Computed values

crystal	space group	theory	result
silver tetracyanoborate (AgBC4N4)	P-43m	GAM	cell volume V (10 atoms) 199.6 Å³
Heusler Co2FeGe	Fm-3m	PET-OMat-S (machine-learned potential)	volume of the unit cell (16 atoms) 188.7 Å³
Ta2ZrSi2C5	P3m1	PET-MAD-S 1.6 (machine-learned potential)	unit cell volume 130.1 Å³; number of atoms in the cell 10
hafnium tin oxide Hf3SnO8	P-43m	DFT-LDA	unit cell volume (12 atoms) 127.6 Å³
CaLa4Co intermetallic	P21/m	r²SCAN	cell volume 415.7 Å³; number of formula units Z 2
BaCd5 intermetallic	P6/mmm	GGA-PBEsol	unit-cell volume 152.0 Å³; number of formula units Z 1
barium silver fluoride Ba2AgF7	C2/m	r²SCAN	volume of the conventional unit cell 335.0 Å³; number of formula units Z 2; volume per atom 16.75 Å³
perovskite LaPdO3	-	r²SCAN	unit cell volume 260.2 Å³; number of atoms in the cell 20